Fe2Ti3Sb(PO4)6 in P1 by r2SCAN+U shifted to the HSE06 gap -> calculated onset energy in excess of the band gap E_g 0.11 eV, absorption threshold for vertical transitions at α = 10 μm⁻¹ 2.24 eV, direct absorption coefficient at 589 nm 0.00 per μm, η_max of an ideal 0.5 μm thick solar cell (direct transitions only) 11.3 %